DFT results

- AgZn<sub>3</sub>GaS<sub>5</sub> (P1): G0W0 from r2SCAN minimum direct G0W0 band gap (r2SCAN starting point) 3.10 eV, minimum direct gap minus fundamental gap from G0W0 on top of r2SCAN 0.00 eV